PrNaTe2 in Fd-3m; r2SCAN+rVV10; average on-site force constant of Na 23 N/m; average on-site force constant of Pr 94 N/m; average on-site force constant of Te 72 N/m